1. CaPb2O2Cl2 in C2/m, sheet, 1 layer: vdW-DF2 ΔHf -2.03 eV/atom